Na$_{2}$SnGeP$_{2}$ (Pmc2$_{1}$) / r²SCAN+rVV10 / density: 3.57 g/cm³ / formation energy with respect to competing phases: 14 meV per atom / cohesive energy E$_{c}$: 3.18 eV/atom
Ca$_{2}$Au$_{3}$In$_{4}$ (Pnma) / r2SCAN meta-GGA / DOS at the Fermi level: 0.40 per eV per atom
Hf$_{4}$Zn (I4/mmm) / r2SCAN meta-GGA / Drude plasma energy ħΩ_p: 3.81 eV / root-mean-square Fermi velocity: 3.36 ×10⁵ m/s / resistivity–mean free path product (ρλ): 12.8 ×10⁻¹⁶ Ω m² / minimum plasma frequency: 2.49 eV / maximum plasma energy ħω_p: 4.32 eV / product of resistivity and electron mean free path along the most favourable axis: 10.3 ×10⁻¹⁶ Ω m²
Rb$_{14}$Ba$_{2}$O$_{9}$ (P-3) / r²SCAN+rVV10 / energy spacing of the two uppermost valence bands: 0.00 eV
FeGeOTe (P212121) / r2SCAN meta-GGA / mean atoms-in-molecules (AIM) charge on Fe: 1.11 e / mean atoms-in-molecules (AIM) charge on Ge: 0.81 e / mean atoms-in-molecules (AIM) charge on O: -1.28 e / mean atoms-in-molecules (AIM) charge on Te: -0.64 e
Heusler Fe$_{2}$VSi / r2SCAN meta-GGA / net magnetization: 0.00 μ_B/atom
half-Heusler HfPtGe (F-43m) / PET-OMAD-S (machine-learned potential) / volume per atom: 19.0 Å³ per atom
CuCr5S8 (F-43m) / r2SCAN meta-GGA / unscreened free-electron (Drude) plasma energy: 1.25 eV / position of the lowest plasmon resonance: 21.74 eV / solar-weighted absorptance of an optically thick sample: 69 % / light transmittance τ$_{v}$ of a 10 nm layer: 48 % / avg. Im ε$_{inter}$ for λ from 800 to 2500 nm: 6.7
SrNiP (P-6m2), on the lattice of SrPtP / MACE-MPA-0 (machine-learned potential) / lowest optical phonon frequency at Γ (imaginary shown as negative): 99.25 1/cm
Ta$_{6}$Mo, (10-11) thin film, approximately 8 Å thick, {653} in cubic notation, with vanadium replacing the outermost tantalum / HSE06 hybrid DFT (remark: doubtful: this k-mesh is coarse for a metal) / workfunction: 4.10 eV
CsSn$_{3}$Br$_{7}$ (C2/m) / r²SCAN+rVV10 / E$_{hull}$: 58 meV per atom / cohesive energy E$_{c}$: 2.99 eV/atom / density: 4.81 g/cm³ / SOC-corrected formation energy: -1.017 eV/atom
Cu$_{2}$ZnSiS$_{4}$ (Ama2) / GGA-PBEsol / E$_{f}$: -0.59 eV/atom